| Formula | Symmetry | Method | Remark | Result |
|---|---|---|---|---|
| NaGdZn6Ni12O32 | Cm | r2SCAN+U | - | volume of the conventional unit cell 1037 Å³; number of atoms in the cell 104 |
| Ba3Ga3N5 | P-1 | hybrid DFT (HSE06) | - | cell volume (Z = 2) 371.1 Å³ |
| diamond cubic Si | Fd-3m | MACE-MPA-0 (machine-learned potential) | - | unit cell volume 163.4 Å³; number of atoms in the cell 8 |
| Mo4S3Te5 | Pm | PBE+D3(BJ) | - | volume of the conventional unit cell 259.7 Å³; number of atoms in the cell 12; volume per atom 21.64 Å³ |
| MnSbO2Cl | P21/c | DFT (r2SCAN) | - | unit cell volume (Z = 4) 348.0 Å³ |
| intermetallic MgMnRhSn | I-4m2 | DFT (r2SCAN) | - | unit-cell volume (Z = 2) 132.8 Å³ |
| intermetallic PtPdCo3Ni | R3m | r2SCAN+rVV10 | - | conventional cell volume (hexagonal axes) 219.9 Å³; number of atoms in the cell 18 |
| rubidium lithium chromium oxide RbLiCrO4 | P31c | r2SCAN+U | - | unit cell volume (14 atoms) 229.0 Å³ |
| RbKSc18Zr8O4 | Pmm2 | DFT (r2SCAN) | - | unit cell volume 700.5 Å³; number of formula units Z 1; volume per atom 21.89 Å³ |
| tungsten molybdenum silicide W2MoSi6 | C222 | rev-vdW-DF2 | - | cell volume V 243.7 Å³; number of atoms in the cell 18 |
| B6N5As | R32 | GFN1-xTB (tight binding) | - | unit cell volume (hexagonal axes, Z = 3) 366.2 Å³ |
| barium ruthenium rhodium germanide Ba2RuRhGe2 | P-4m2 | DFT (LDA) | - | unit cell volume 144.7 Å³; number of formula units Z 1; volume per atom 24.11 Å³ |
| BeMgZnTe3 | P3m1 | PET-OMAD-S (machine-learned potential) | - | unit-cell volume (Z = 1) 165.9 Å³ |
| RuW2N3 | R32 | PET-MAD-S 1.6 (machine-learned potential) | - | volume of the conventional unit cell (hexagonal axes) 361.0 Å³; number of atoms in the cell 36; volume per atom 10.03 Å³ |
| CsAgC4Cl2 | P21/m | r2SCAN+rVV10 | - | cell volume (64 atoms) 1182 Å³; volume per atom 18.47 Å³ |
| Bi2O3 | Pn-3m | TPSS | - | volume of the unit cell 170.2 Å³; number of atoms in the cell 10; volume per atom 17.02 Å³ |
| Hf4SiC2As | P-6m2 | rev-vdW-DF2 | - | unit cell volume 124.1 Å³; number of atoms in the cell 8; volume per atom 15.51 Å³ |
| tungsten ruthenium gallium boride W2Ru5GaB2 | P4/mbm | DFT (r2SCAN) | - | unit cell volume 247.6 Å³; number of atoms in the cell 20 |
| C15 CaIr2 | - | PET-OMAD-S (machine-learned potential) | - | cell volume V 419.2 Å³; number of atoms in the cell 24; volume per atom 17.47 Å³ |
| intermetallic CaScAu2Ga2 | P-3m1 | hybrid DFT (HSE06) | - | conventional cell volume 122.1 Å³; number of formula units Z 1 |
| Mg12Se2S21 | P3 | hybrid DFT (HSE06) | - | cell volume V 677.6 Å³; number of formula units Z 1 |
| sodium sulfide Na2S | P63/mmc | MACE-MPA-0 (machine-learned potential) | - | cell volume (6 atoms) 125.3 Å³ |
| WCo6 | I4/mmm | PET-OMat-S (machine-learned potential) | - | cell volume (14 atoms) 162.6 Å³; volume per atom 11.61 Å³ |
| intermetallic CuZr | Cmcm | DFT (r2SCAN) | - | volume of the unit cell 139.1 Å³; number of atoms in the cell 8 |
| intermetallic AgZnGa6 | P4/mmm | hybrid DFT (HSE06) | - | unit cell volume 142.8 Å³; number of atoms in the cell 8 |
| PbMg3TeSSe2 | Cm | DFT (r2SCAN) | - | unit-cell volume 465.1 Å³; number of atoms in the cell 16; volume per atom 29.07 Å³ |
| potassium zinc bismuth arsenide K2Zn2BiAs | P-6m2 | r2SCAN+rVV10 | - | cell volume V (6 atoms) 175.4 Å³ |
| intermetallic Co5Pb | Cmmm | MS2 | doubtful | volume of the unit cell 154.8 Å³; number of formula units Z 2; volume per atom 12.90 Å³ |
| Rb2SeO2F4 | I4/mmm | CAM-B3LYP | - | cell volume 321.1 Å³; number of atoms in the cell 18 |
| BiSeBr | P63mc | PBEsol+D3 | - | unit cell volume 179.7 Å³; number of atoms in the cell 6 |
| In2BAl2N5 | I-4m2 | DFT (PBEsol) | - | cell volume V 224.5 Å³; number of formula units Z 2 |
| FeCoNi4Zn2C2 | I4/mmm | PET-OMat-S (machine-learned potential) | - | volume of the conventional unit cell (Z = 2) 210.7 Å³; volume per atom 10.54 Å³ |